DFT results

DFT (r2SCAN) gives In5O12Y3 in Ia-3d a vibrational free energy at 50 K of 58 meV atom⁻¹, a vibrational free energy at 100 K of 56 meV atom⁻¹, a vibrational free energy at 200 K of 45 meV atom⁻¹, a vibrational free energy at 298 K of 25 meV atom⁻¹, a vibrational free energy at 600 K of -72 meV atom⁻¹ and a vibrational free energy at 1000 K of -258 meV atom⁻¹.

r²SCAN+U predicts that Mg14NiO16Zn in Pmmm has a vibrational free energy at 50 K of 72 meV atom⁻¹, a vibrational free energy at 100 K of 72 meV atom⁻¹, a vibrational free energy at 200 K of 67 meV atom⁻¹, a vibrational free energy at 298 K of 56 meV atom⁻¹, a vibrational free energy at 600 K of -14 meV atom⁻¹ and a vibrational free energy at 1000 K of -162 meV atom⁻¹.

DFT (r2SCAN) predicts that B2 W0.5Mo0.5 in Pm-3m has a vibrational free energy at 50 K of 34 meV atom⁻¹, a vibrational free energy at 100 K of 31 meV atom⁻¹, a vibrational free energy at 200 K of 16 meV atom⁻¹, a vibrational free energy at 298 K of -11 meV atom⁻¹, a vibrational free energy at 600 K of -134 meV atom⁻¹ and a vibrational free energy at 1000 K of -356 meV atom⁻¹.

DFT (r2SCAN) gives BaP2Si2 in P42mc a vibrational free energy at 50 K of 46 meV atom⁻¹, a vibrational free energy at 100 K of 43 meV atom⁻¹, a vibrational free energy at 200 K of 29 meV atom⁻¹, a vibrational free energy at 298 K of 5 meV atom⁻¹, a vibrational free energy at 600 K of -108 meV atom⁻¹ and a vibrational free energy at 1000 K of -316 meV atom⁻¹.

r²SCAN+rVV10 gives ordered Ba0.8Ca0.2Te in R-3m a vibrational free energy at 50 K of 15 meV atom⁻¹, a vibrational free energy at 100 K of 7 meV atom⁻¹, a vibrational free energy at 200 K of -25 meV atom⁻¹, a vibrational free energy at 298 K of -69 meV atom⁻¹, a vibrational free energy at 600 K of -249 meV atom⁻¹ and a vibrational free energy at 1000 K of -547 meV atom⁻¹.

DFT (r2SCAN) predicts that AlCa2GeP in P21/m has a vibrational free energy at 50 K of 36 meV atom⁻¹, a vibrational free energy at 100 K of 32 meV atom⁻¹, a vibrational free energy at 200 K of 16 meV atom⁻¹, a vibrational free energy at 298 K of -11 meV atom⁻¹, a vibrational free energy at 600 K of -136 meV atom⁻¹ and a vibrational free energy at 1000 K of -360 meV atom⁻¹.

r²SCAN+rVV10 gives KHg(CN)2Cl·H2O in Pnma a vibrational free energy at 50 K of 115 meV atom⁻¹, a vibrational free energy at 100 K of 111 meV atom⁻¹, a vibrational free energy at 200 K of 94 meV atom⁻¹, a vibrational free energy at 298 K of 69 meV atom⁻¹, a vibrational free energy at 600 K of -42 meV atom⁻¹ and a vibrational free energy at 1000 K of -239 meV atom⁻¹.

DFT (r2SCAN) gives Ge3P4 in P-43m a vibrational free energy at 50 K of 44 meV atom⁻¹, a vibrational free energy at 100 K of 42 meV atom⁻¹, a vibrational free energy at 200 K of 29 meV atom⁻¹, a vibrational free energy at 298 K of 6 meV atom⁻¹, a vibrational free energy at 600 K of -105 meV atom⁻¹ and a vibrational free energy at 1000 K of -309 meV atom⁻¹.

DFT (r2SCAN) predicts that BaMg3Sn2 in C2/m has a vibrational free energy at 50 K of 25 meV atom⁻¹, a vibrational free energy at 100 K of 19 meV atom⁻¹, a vibrational free energy at 200 K of -5 meV atom⁻¹, a vibrational free energy at 298 K of -40 meV atom⁻¹, a vibrational free energy at 600 K of -191 meV atom⁻¹ and a vibrational free energy at 1000 K of -452 meV atom⁻¹.

DFT (r2SCAN) gives Ga-1212 (Cu2GaO7Sr2Y) a vibrational free energy at 50 K of 55 meV atom⁻¹, a vibrational free energy at 100 K of 53 meV atom⁻¹, a vibrational free energy at 200 K of 42 meV atom⁻¹, a vibrational free energy at 298 K of 22 meV atom⁻¹, a vibrational free energy at 600 K of -77 meV atom⁻¹ and a vibrational free energy at 1000 K of -265 meV atom⁻¹.

DFT (r2SCAN) gives baddeleyite-type tantalum oxide nitride a vibrational free energy at 50 K of 78 meV atom⁻¹, a vibrational free energy at 100 K of 77 meV atom⁻¹, a vibrational free energy at 200 K of 69 meV atom⁻¹, a vibrational free energy at 298 K of 56 meV atom⁻¹, a vibrational free energy at 600 K of -20 meV atom⁻¹ and a vibrational free energy at 1000 K of -174 meV atom⁻¹.

DFT (r2SCAN) gives AlCr4PdS8 in I-4m2 a vibrational free energy at 50 K of 47 meV atom⁻¹, a vibrational free energy at 100 K of 45 meV atom⁻¹, a vibrational free energy at 200 K of 34 meV atom⁻¹, a vibrational free energy at 298 K of 13 meV atom⁻¹, a vibrational free energy at 600 K of -90 meV atom⁻¹ and a vibrational free energy at 1000 K of -285 meV atom⁻¹.